orthorhombic CuGaO4Pt (Imma, No. 74) | DFT (r2SCAN) | 11 component of the elastic stiffness tensor in Voigt notation 256 GPa | 12 component of the elastic stiffness tensor in Voigt notation 112 GPa | 13 component of the elastic stiffness tensor in Voigt notation 128 GPa | 22 component of the elastic stiffness tensor in Voigt notation 293 GPa | 23 component of the elastic stiffness tensor in Voigt notation 148 GPa | 33 component of the elastic stiffness tensor in Voigt notation 241 GPa
Ba2CaSn2 (C2/m) | DFT (r2SCAN) | Im ε_inter at ħω = 0.5 eV 6.4 | Im ε_inter at ħω = 0.75 eV 9.9 | Im ε_inter at ħω = 1 eV 9.3 | Im ε_inter at ħω = 1.25 eV 8.3 | Im ε_inter at ħω = 1.5 eV 10 | Im ε_inter at ħω = 2 eV 18
orthorhombic B5Bi3O12 (Pnma, No. 62), substitutional Cl impurity at the O site, 4c site at fractional coordinates (0.34, 0.25, 0.15), growth optimized for forming this defect | r2SCAN+rVV10 with HSE06 band edges | defect formation enthalpy with the Fermi energy at midgap 1.46 eV
triclinic Au2Ga3Mg4 (P-1, No. 2) | DFT (r2SCAN) | 400–700 nm absorption cross section per volume of a sphere in water in the small-particle limit 11 μm²/μm³ | 700–1350 nm absorption cross section per volume of a sphere in water in the small-particle limit 2.8 μm²/μm³
orthorhombic Ag2KO4Rb (Amm2, No. 38), at 2.5 GPa | DFT (r2SCAN) | largest O–ligand distance in the first coordination shell 2.004 Å | dilatation ΔV/V -10.83 %
SiO2-Al2O3-GeO2-ZrO2 glass (17.5 mol% GeO2, 12 mol% ZrO2 and 9.3 mol% Al2O3, balance SiO2) | r2SCAN+rVV10 (remark: a learned potential made the glass; this method failed its lab check; its conductivities tend to be low) | thermal conductivity (Allen-Feldman, 300 K) 0.798 W/(m·K) | thermal diffusivity a (T = 300 K) 0.415 mm²/s
A15 V3Pt (Pm-3n), Fe substituting for Pt, 1 in 8 | AM05 | DOS near E_F (about ±0.4 eV) 1.207 states/eV per atom
rhombohedral Hf2Te6Ti (R-3, No. 148) | LDA+SOC | DOS near E_F (about ±0.2 eV) 0.466 states/eV per atom
PdRhIn2 (Fm-3m), on the lattice of PdNiIn2 | SCAN | DOS near E_F (about ±0.2 eV) 0.486 states/eV per atom | average Fermi velocity 7.127 10⁵ m/s
triclinic BCsO8P2Zn (P-1, No. 2) | DFT (r2SCAN) | hole mass 4° off [110] 12 m₀ | hole mass 12° off [101] 16 m₀ | hole mass 16° off [011] 23 m₀
orthorhombic Cl7Ga2In (Pna2_1, No. 33) | r2SCAN+rVV10 | mean Bader effective charge Q_B of In 0.85 e | mean Bader effective charge Q_B of Ga 1.65 e | mean Bader effective charge Q_B of Cl -0.59 e
orthorhombic lutetium molybdate, Mo self-interstitial | r2SCAN with HSE06 band edges | unpaired electron count at charge +5 1 | unpaired electron count at charge +4 0.00 | unpaired electron count at charge +3 1 | unpaired electron count at charge +2 2 | unpaired electron count at charge +1 3 | unpaired electron count at charge 0 2
monoclinic CuI6Np (C2/m, No. 12) | r2SCAN+U+rVV10 | Cu–I nearest-neighbor distance 2.69 Å | Np–I nearest-neighbor distance 2.92 Å
tetragonal Al14Ru (P4_2/mnm, No. 136) | DFT (r2SCAN) | EFG tensor eigenvalue V_zz for Ru 1.37 ×10²¹ V/m² | asymmetry parameter η of the Ru EFG tensor 0.30 | abs(C_Q) for Ru 15.3 MHz | highest pure quadrupole resonance frequency of ruthenium 4.50 MHz
Rh2TaGa (I4/mmm) | DFT (r2SCAN) | Fermi-level density of states g(E_F) in the presence of SOC 0.26 per eV per atom
Pb7Cl2F12 (P-6) | r2SCAN shifted to the HSE06 gap | E_onset (direct absorption, α = 1/μm) 5.47 eV | theoretical absorption threshold measured from the band-gap energy 0.08 eV | E_onset (direct absorption, α = 10/μm) 5.71 eV | optical absorption coefficient for vertical transitions at a wavelength of 589 nm 0.00 per μm | ideal PCE at 0.5 μm absorber thickness (direct transitions only) 0.0 %
AuAl (Pnma), (010) surface, 8.8 Å film | r2SCAN+SOC (remark: doubtful) | DOS near E_F (about ±0.2 eV) 0.233 states/eV per atom
monoclinic Na2Ni(SO4)2·4H2O (P2_1/c, No. 14), (001) face, O-terminated, with H beneath | r2SCAN+U | γ_surf 0.38 J/m²
orthorhombic B3Eu5FO9 (Pnma, No. 62) | DFT (r2SCAN) | m_e* along a 0.60 m₀ | electron effective mass along b 0.67 m₀ | conduction-band effective mass along c 0.80 m₀
triclinic BaCuO4 (P-1, No. 2) | DFT (r2SCAN) | electron effective mass m* 5.30 m₀
In2O3-MgO-ZnO glass (28.8 mol% MgO and 27.3 mol% ZnO, balance In2O3) | r2SCAN+rVV10 (remark: a learned potential made the glass) | high-frequency dielectric constant 4.19 | ε_static 14.6
monoclinic F8K2Rh (C2/m, No. 12) | DFT (r2SCAN) | m_e* (DOS) 39 m₀ | N_c at 300 K 6.2e+21 cm⁻³ | separation between the lowest conduction band and the next one of the same spin 0.00 eV | hole DOS mass m_dh 27 m₀ | effective density of states in the valence band at 300 K 3.5e+21 cm⁻³ | VB1–VB2 splitting in the spin channel of the VBM 0.24 eV
Zr5C4O (Immm) | DFT (r2SCAN) | modulus of rigidity 166 GPa | modulus of elasticity in tension 400 GPa | lateral contraction ratio ν 0.20 | ρ_calc 6.69 g/cm3 | hydrostatic bulk modulus 224 GPa | universal anisotropy factor A_U 0.02
orthorhombic Ge4Ni4Ti3 (Immm, No. 71), biaxially strained by -1% in the (001) plane | vdW-DF3-opt1 | theoretical energy band gap 0.00 eV
D022 vanadium trialuminide, substitutional Li impurity at the vanadium site, substitution level 1/9 | hybrid DFT (HSE06) (remark: doubtful: it includes the strain energy of another functional's geometry) | substitution energy E_sub 1.84 eV
orthorhombic KPu2S6 (Immm, No. 71) | DFT (r2SCAN) | modulus of the Pu atomic spin moment with SO coupling 4.22 Bohr magnetons | net spin moment μ_S from a spin-orbit calculation 8.68 μB per formula unit
LiNbO3-type MnO3Ti, -2.4% biaxial strain parallel to (0001), zero out-of-plane strain | DFT-LDA | total magnetic moment per atom 0.00 μ_B/atom
Nb0.2857O0.7143 glass, Ag at an interstitial site, average over sites | hybrid DFT (HSE06) (remark: this method missed its lab check; a learned potential made the glass) | vertical (Franck–Condon) +2 → +1 transition level above the VBM 2.37 eV | vertical charge transition level below the CBM, charge +2 to +1 1.94 eV
monoclinic In2SeTe2 (Cc, No. 9) | hybrid DFT (HSE06) | theoretical lowest direct bandgap 1.68 eV | theoretical band gap including spin-orbit coupling 1.48 eV
tetragonal AlMoV2 (P4_2/mmc, No. 131) | DFT (r2SCAN) | 11 component of the elastic stiffness tensor in Voigt notation 326 GPa | 12 component of the elastic stiffness tensor in Voigt notation 115 GPa | 13 component of the elastic stiffness tensor in Voigt notation 130 GPa | 33 component of the elastic stiffness tensor in Voigt notation 336 GPa | 44 component of the elastic stiffness tensor in Voigt notation 43.7 GPa | 66 component of the elastic stiffness tensor in Voigt notation 65.5 GPa
Ra2B5O9I (Pnn2), interstitial H | r2SCAN with HSE06 band edges | charge-state transition level (-/+) referenced to the VBM 3.14 eV | charge-state transition level (-/+) under the CBM 2.21 eV
trigonal AlIrO6Ru (P-31c, No. 163) | DFT (r2SCAN) | Fermi-level density of states g(E_F) in the presence of SOC 0.43 per eV per atom | cohesive energy E_c including the spin-orbit interaction 5.27 eV per atom